Computed values

r2SCAN+rVV10 gives Fm-3m Cu(111) on Pna21 MgSiN2(100) a shortest interatomic distance across the interface of 2.10 Å and an interfacial dipole of 1.05 eV.
r2SCAN gives orthorhombic BMn2 a per-axis rms displacement of Mn atoms from equilibrium at 0 K of 0.036 Å and a per-axis rms displacement of B atoms from equilibrium at 0 K of 0.058 Å.
r2SCAN predicts that monoclinic Cr2S4V [Cm, monoclinic] has a m_h* (∥ b) of 1.9 m_e, a hole effective mass at 3° from the normal to the bc plane of 2.9 m_e and an effective hole mass along a direction tilted 3° from the c axis of 3.2 m_e.
r2SCAN predicts that tetragonal AgCa6In [I4/mmm, tetragonal] (remark: metallic, and in good metals electrons carry most of the heat) has a ratio of bulk modulus to shear modulus of 1.70, a v_l of 3.96 km/s, a transverse acoustic velocity of 2.28 km/s, a Debye-averaged speed of sound of 2.53 km/s, a T_D of 230 K and an amorphous limit of the lattice thermal conductivity of 0.44 W/m·K.
r2SCAN predicts that tetragonal Ir2NbV5 [P-4m2, tetragonal] has a G of 126 GPa, a Young's modulus E of 324 GPa, a Poisson's coefficient ν of 0.28, a D_calc of 10.8 g/cc, a bulk modulus (K) of 250 GPa and a universal elastic anisotropy index of 0.27.
SCAN gives trigonal S6Ti2W [P-31m, trigonal] a formation enthalpy of -1.05 eV/atom.
r2SCAN shifted to the HSE06 gap + SOC gives WTe2 [R3m] a long-wavelength index of refraction of 3.79, a high-frequency dielectric constant ε_∞ of 14.3, a n(589 nm) of 4.31, a long-wavelength Δn of 0.820, a birefringence at 589 nm of 0.779 and a direct absorption onset at α = 1 μm⁻¹ of 1.14 eV.
r2SCAN+rVV10 with HSE06 band edges predicts that an Y-on-Cd substitution in rhombohedral As4CdIn4S [R3m, rhombohedral] (growth conditions giving the lowest defect formation energy) has a defect formation energy E^f for a mid-gap Fermi level of 1.00 eV.
r2SCAN predicts that triclinic BaO3Si [P-1, triclinic] has a hole mass 3° off [110] of 2.0 m_e, a hole mass 7° off [1−10] of 19 m_e and an effective hole mass along a direction tilted 6° from the normal to the a–b plane of 42 m_e.
r2SCAN gives O/Se site exchange in orthorhombic perovskite CuO3Se (charge: 0) an energy required to interchange two atoms on nearby lattice sites of 5.92 eV.
r2SCAN gives CuGaZrSe3 [Cmcm] a density of states effective mass for electrons of 3.5 m_e, a conduction-band effective DOS at 300 K of 1.6e+20 per cm³, a gap to the next-higher conduction band of 0.00 eV, an effective mass (holes) of 0.50 m_e, a valence-band density-of-states effective mass of 0.74 m_e and an effective density of states at the valence band edge at 300 K of 1.6e+19 per cm³.
r2SCAN gives the orthorhombic CuGaSiY (061) surface [Cmcm, orthorhombic] a specific surface energy of 1.37 J/m2.